First-principles data

Ga2BAlN3Sb (space group Pm) | GGA-PBEsol | cell volume (8 atoms) 103.2 Å³
KNiPO4·H2O (space group Pmn21) | r²SCAN | cell volume 214.0 Å³ | number of formula units Z 2
Cs2PbSb2 (space group Ibam) | HSE | cell volume 993.3 Å³ | number of atoms in the cell 20
Ba3Sr5 (space group I4/mmm) | GGA-PBEsol | cell volume 880.8 Å³ | number of formula units Z 2
TiN (titanium nitride) | WC | cell volume (8 atoms) 74.79 Å³
IrAu3 (space group I4/mmm) | SOGGA | cell volume 127.9 Å³ | number of atoms in the cell 8
Mn4Co8Al2SnSi (space group C2/m) | HSE (remark: doubtful) | cell volume 416.5 Å³ | number of formula units Z 2 | volume per atom 13.01 Å³
NiAs-type PtSb (space group P63/mmc) | GGA-PBEsol | cell volume (Z = 2) 82.28 Å³
TaAgGa (space group P4/nmm) | HSE | cell volume (Z = 2) 103.8 Å³
Y3NiAl4 (space group Im-3m) | r²SCAN | cell volume 338.0 Å³ | number of formula units Z 2
delta-AuSn | GGA-PBE | cell volume (4 atoms) 96.94 Å³
TaPt (space group P4/nmm) | LDA | cell volume 64.84 Å³ | number of formula units Z 2
corundum V2O3 (space group R-3c) | LDA | cell volume (hexagonal axes, Z = 6) 273.6 Å³
HfTiNS (space group P-3m1) | r²SCAN | cell volume (Z = 2) 106.6 Å³ | volume per atom 13.32 Å³
Mg2MnO4 (space group P4122) | r²SCANh | cell volume (Z = 4) 283.6 Å³
Tl2PbI3Cl (space group Cm) | SevenNet-0 (machine-learned potential) (remark: doubtful: it relaxed to a cell whose proportions differ from the given one's by over 8%) | cell volume 647.1 Å³ | number of formula units Z 2
Pt2Ga3 (space group P-3m1) | GGA-PBEsol | cell volume (Z = 1) 81.39 Å³
SrMoO4 (space group C2/m) | HSE | cell volume 918.7 Å³ | number of formula units Z 8
Ag2PdAu9 (space group C2/m) | EAM (force field) | cell volume (Z = 2) 400.2 Å³ | volume per atom 16.67 Å³
TiAuAl (space group F-43m) | MS0 | cell volume (12 atoms) 221.5 Å³
LuCuCoP2 (space group I-4m2) | r²SCAN | cell volume (Z = 2) 136.9 Å³
ScZr3Fe8 (space group R3m) | r²SCAN | cell volume (hexagonal axes) 533.5 Å³ | number of formula units Z 3 | volume per atom 14.82 Å³
CuInSiSe4 (space group I-4) | HSE | cell volume 356.5 Å³ | number of formula units Z 2
Zr3TaV8 (space group R3m) | r²SCAN | cell volume (hexagonal axes, Z = 3) 578.3 Å³
MgCd3 (space group Pm-3m) | GGA-PBEsol | cell volume (4 atoms) 82.28 Å³
Ba12La8ZrTi7Nb8O60 (space group P3m1) | r²SCAN | cell volume 1300 Å³ | number of formula units Z 1
AlGa3AsSb3 (space group Cm) | PET-MAD-S 1.6 (machine-learned potential) | cell volume 441.0 Å³ | number of formula units Z 2 | volume per atom 27.56 Å³
Sn2Cd2SeTe3 (space group C2/m) | PET-MAD-S 1.6 (machine-learned potential) | cell volume 463.4 Å³ | number of atoms in the cell 16
W2S3Se (space group Cm) | PET-OMat-S+D3(BJ) (machine-learned potential) | cell volume (12 atoms) 218.2 Å³
LaSbTe (space group P4/nmm) | r²SCAN | cell volume 189.5 Å³ | number of formula units Z 2
Sn5Ge4Si (space group Cm) | r²SCAN | cell volume 567.3 Å³ | number of formula units Z 2
famatinite-type Cu3SbSe4 | r²SCAN | cell volume 362.3 Å³ | number of formula units Z 2